DFT results

Task: estimate the DFT (r2SCAN) result for Hf5Al6C9 in P-3m1.
Answer: total magnetic moment per atom 0.0 μB/atom

Q: What does DFT (r2SCAN) give for Sr2CoC4 in P-1?
A: The total magnetic moment per atom is 0.0 μB/atom.